## HgCd<sub>3</sub>S<sub>4</sub> (P-43m)
DFT-LDA results
E<sub>mix</sub> (ref. HgS and CdS, both F-43m): 2.336 meV/atom